First-principles data

r2SCAN gives Co1 Pb1 S2 (P4/nmm) (spin polarisation off) (remark: doubtful: it includes the strain energy of another functional's geometry) a relative energy (reference: run with ferromagnetic initial moments) of 45.21 meV per Co atom.